DFT results

Q: What does r²SCAN give for PrNi4B in P6/mmm?
A: The bare conduction-electron plasma energy E_p is 3.48 eV, the lowest principal unscreened plasma frequency is 2.64 eV, the lowest plasmon energy ħω_pl is 11.97 eV, the −ε_1/ε_2 at 633 nm is 0.28, the α_s (opaque sample) is 38 % and the visible light transmittance of a 10 nm film is 21 %.

Q: What does HSE give for Ga2MnSe4 in I-42m, #121?
A: The magnetization M is 0.00 Bohr magnetons per atom.

Q: What does r²SCAN give for Cu4SnP10 in R3m (remark: signs depend on the cell's orientation)?
A: The ionic part of the EO coefficient r13 is -1.19 pm/V, the ionic part of the EO coefficient r22 is 0.56 pm/V, the ionic part of the EO coefficient r51 is -0.51 pm/V and the ionic part of the EO coefficient r33 is 0.48 pm/V.

Q: What does r²SCAN give for CrO6RaTe in C2, #5?
A: The O 2p orbital occupancy per atom is 5.0 and the O 2p-band center vs. VBM (occupied states) is -3.18 eV.

Task: estimate the r²SCAN with HSE06 band edges result for F on O's site in TiO2(B) in C2/m (site 4i at 0.13 0 0.5) (remark: further charges may be stable).
Answer: (+/0) CTL above the VBM 3.85 eV and donor ionization energy (+/0) 0.53 eV

Q: What does r²SCAN give for Ag2CrF8 in P-1, #2?
A: The hole effective mass at 4° from the c axis is 2.0 m0, the hole mass 22° off [110] is 15 m0 and the hole mass 17° off [1−10] is 21 m0.

Task: estimate the r²SCAN result for Cu4NiZn4 in I4/mmm, #139.
Answer: unsigned quadrupole coupling constant (QCC) of Cu 10.6 MHz, highest ν_NQR(Cu) 5.53 MHz, zz component of the Zn electric-field-gradient tensor in its principal axis system -0.78 ×10²¹ V/m², zinc electric field gradient (EFG) asymmetry parameter 0.19, unsigned quadrupole coupling constant (QCC) of Zn 2.31 MHz and highest ν_NQR(Zn) 0.688 MHz

Task: estimate the GGA-PBEsol result for the RuSnTiV (1 1 0) surface in F-43m, #216 (11.1-Å-thick slab).
Answer: density of states within about 0.2 eV of the Fermi energy 0.753 states/eV per atom, degree of spin polarisation around E_F 30.15 % and largest local magnetic moment (spin contribution) 2.290 Bohr magnetons

Task: estimate the r²SCAN result for β-V2N in P-31m.
Answer: energy below which phonons contribute half of the electrical resistivity at 77 K 23 meV

Task: estimate the r²SCAN result for BCa2Pd6Zn in R-3m, #166.
Answer: average Bader charge of Ca 1.43 e, average Bader charge of Pd -0.55 e, average Bader charge of Zn 0.15 e and average Bader charge of B 0.27 e

Q: What does r²SCAN give for Cu3SnS4 in I-42m?
A: The barycentre of the filled part of the S 3p band referenced to the Fermi energy is -3.91 eV.

Task: estimate the r²SCAN result for the Ba3GaO5 (1 0 1) surface in I4/mcm, #140 (terminated by half a plane of O over Ba).
Answer: directionally averaged tensile surface stress -0.5 N/m

Q: What does r²SCAN give for C4K3N4O2Re in P-1, #2?
A: The mean phonon frequency ⟨ω⟩ for K atoms is 113 cm-1, the mean phonon frequency ⟨ω⟩ for Re atoms is 151 cm-1, the mean phonon frequency ⟨ω⟩ for C atoms is 709 cm-1, the mean phonon frequency ⟨ω⟩ for O atoms is 414 cm-1 and the mean phonon frequency ⟨ω⟩ for N atoms is 501 cm-1.

Task: estimate the HSE12 result for a neutral O interstitial in PdTe2O5 in C2/c (32-atom cell).
Answer: calculated widest gap in the density of states around E_F 1.874 eV and calculated gap between the highest occupied and lowest unoccupied levels 1.874 eV

Q: What does r²SCAN give for the HgPbSc (1 1 1) surface in F-43m, #216?
A: The surface energy per unit area is 0.22 J/m^2.

Q: What does r²SCAN+rVV10 give for Au3Pt3Te8 in R-3m, #166?
A: The Pt 5d partial density of states at the Fermi level per eV per Pt atom is 0.36, the Au 5d partial density of states at the Fermi level per eV per Au atom is 0.20, the Te 5s partial density of states at the Fermi level per eV per Te atom is 0.036 and the Te 5p partial density of states at the Fermi level per eV per Te atom is 0.48.